{"compound": "hexagonal AlSc3", "space_group": "P63/mmc", "method": "r2SCAN", "unit cell volume (8 atoms) [Å³]": 174.5}
{"compound": "orthorhombic C3H7NO7Zn", "space_group": "P212121", "method": "r²SCAN+rVV10", "volume of the conventional unit cell (Z = 4) [Å³]": 746.3}
{"compound": "rhombohedral Ag3As2Rb3", "space_group": "R-3m", "method": "PET-OMat-S (machine-learned potential)", "cell volume (hexagonal axes) [Å³]": 762.4, "number of formula units Z": 3}
{"compound": "tetragonal BiGaHfPt2Zr", "space_group": "I-4", "method": "PBEsol", "cell volume (24 atoms) [Å³]": 499.8}
{"compound": "tetragonal In2RbTe4Tl", "space_group": "I422", "method": "HSEsol", "unit cell volume [Å³]": 535.2, "number of atoms in the cell": 16}
{"compound": "AgTi2As3", "space_group": "P-4m2", "method": "PET-OMat-S (machine-learned potential)", "unit cell volume (6 atoms) [Å³]": 105.7, "volume per atom [Å³]": 17.61}
{"compound": "monoclinic ordered Ge1.5Si1.5N4", "space_group": "Pm", "method": "PET-MAD-S 1.6 (machine-learned potential)", "unit-cell volume (14 atoms) [Å³]": 158.4}
{"compound": "tetragonal GeSi14Sn", "space_group": "P-42m", "method": "LDA", "unit-cell volume [Å³]": 329.6, "number of formula units Z": 1}
{"compound": "orthorhombic Ba2GeS4", "space_group": "Pnma", "method": "r2SCAN", "unit cell volume [Å³]": 771.1, "number of atoms in the cell": 28}
{"compound": "monoclinic Br2Cl4CsLiSn", "space_group": "C2", "method": "r²SCAN+D3(BJ)", "conventional cell volume (18 atoms) [Å³]": 592.3}
{"compound": "B2 LiMg", "space_group": "Pm-3m", "method": "PBEsol", "cell volume [Å³]": 39.83, "number of formula units Z": 1, "volume per atom [Å³]": 19.92}
{"compound": "simple cubic Sb", "method": "PW91", "unit cell volume (1 atom) [Å³]": 30.85, "volume per atom [Å³]": 30.85}
{"compound": "SiS2-type BeCl2", "method": "RPBE", "remark": "it relaxed far from the starting structure", "cell volume V (12 atoms) [Å³]": 410.2, "volume per atom [Å³]": 34.18}
{"compound": "orthorhombic Si2TiW", "space_group": "Pmc21", "method": "PET-OMat-S (machine-learned potential)", "cell volume (8 atoms) [Å³]": 115.9}
{"compound": "TaOF3", "space_group": "P212121", "method": "r²SCAN+rVV10", "unit cell volume (20 atoms) [Å³]": 290.6}
{"compound": "cubic CrRu3", "space_group": "Pm-3m", "method": "PBEsol", "unit cell volume (4 atoms) [Å³]": 51.73}